We ran r2SCAN+U on trigonal Np2O9Rb3Sr in P3m1, #156 and found that its magnetic moment is 0.07 μB per atom.
We ran PET-OMat-S+D3(BJ) (machine-learned potential) on orthorhombic As2BIn2Sb in Imm2, #44 and found that its frequency of the lowest Γ-point optical mode (negative values denote imaginary frequencies) is 48.63 1/cm, its average lattice thermal conductivity at 300 K is 12.86 W/(m K) and its average κ_L at 300 K (isotopically pure) is 12.93 W/(m K).
When Ag on In's site in Ag2InGaO4 in P-3m1 (in equilibrium with the phases into which the crystal would decompose) is calculated with r2SCAN with HSE06 band edges, the ΔE_f(q = 0) with the Fermi energy at the VBM is 1.05 eV, the ΔE_f(q = -1) with the Fermi energy at the VBM is 2.58 eV and the ΔE_f(q = -2) with the Fermi energy at the VBM is 4.94 eV.
When the Mössbauer signal from 119Sn nuclei in monoclinic Hg2S8Sn3 in C2/m, #12 is calculated with r2SCAN+rVV10, the site-averaged isomer shift δ_IS (CaSnO3 or SnO2 reference) is 1.15 mm/s.
When the In0.375Ga0.625As0.875P0.125/InGaAs (62.5% In) heterojunction, (001) orientation, at the in-plane lattice constant of InP is calculated with HSE06 + SOC, the conduction band offset (In0.625Ga0.375As relative to In0.375Ga0.625As0.875P0.125) is -0.140 eV, the valence band offset (In0.375Ga0.625As0.875P0.125 relative to In0.625Ga0.375As) is -0.00710 eV, the theoretical band gap E_g of In0.375Ga0.625As0.875P0.125 is 0.683 eV and the theoretical band gap E_g of In0.625Ga0.375As is 0.536 eV.
We ran r²SCAN on rhombohedral Co3Fe5 in R-3m, #166 and found that its logarithmic volume derivative of the magnetic moment is 0.37 and its hydrostatic bulk modulus is 205 GPa.
We ran HSE06 on Cs2RbCoF6 in Immm and found that its maximum absolute site-projected moment within Co spheres is 3.22 Bohr magnetons and its maximum absolute site-projected moment within F spheres is 0.10 Bohr magnetons.
When Sr3Ca3Pt3Ag2Au in C2 is calculated with r²SCAN, the atomic volume is 26.3 Å3/atom.
When tetragonal Cu2Gd2O2SSe in P4mm, #99 is calculated with r²SCAN, the N_V (300 K) is 9.1e+19 per cm³, the splitting between the top valence band and the next same-spin band is 0.00 eV and the depth of the opposite-spin valence-band top below the VBM is 0.00 eV.
We ran r²SCAN on orthorhombic Al2MnPu in Cmcm, #63 and found that its bulk modulus is 74 GPa.
When amorphous Dy2Ti2O7 on Ge7Sn is calculated with dielectric-dependent PBE0 (remark: a learned potential made the glass; this method failed its lab check; 4f levels left out), the theoretical dielectric film band gap (E_g) is 5.119 eV.
We ran r2SCAN+rVV10 on Tl3DySb2S6 in C2/m (remark: 4f levels left out) and found that its energy above the convex hull is 26 meV/atom, its crystal density is 6.56 g/cm3 and its DFT+SOC formation energy is -0.798 eV/atom.
When orthorhombic Ag9Ca3La2 in C222, #21 is calculated with r²SCAN, the formation energy per atom is -0.20 eV/atom.
When BaCu3V2O8(OH)2 in C2/m is calculated with r²SCAN, the energy above the convex hull is 0.0 meV/atom, the atomisation energy per atom is 4.98 eV/atom and the crystal density is 4.69 g/cm3. Experiment gives BaCu3V2O8(OH)2 (vesignieite) a density of 4.682 g/cm³ (single crystal, calculated specific gravity, X-ray cell).
When cubic Ga7Ni3 in Im-3m, #229 is calculated with r²SCAN, the mean linear thermal expansivity at 100 K is 9.0 10⁻⁶/K, the mean linear thermal expansivity at 200 K is 12.5 10⁻⁶/K, the mean linear thermal expansivity at 300 K is 13.5 10⁻⁶/K, the mean linear thermal expansivity at 400 K is 13.8 10⁻⁶/K, the mean linear thermal expansivity at 500 K is 14.0 10⁻⁶/K and the mean linear thermal expansivity at 700 K is 14.1 10⁻⁶/K.
We ran r²SCAN on orthorhombic AgGaSc3 in Cmcm, #63 and found that its N(E_F) is 0.64 per eV per atom.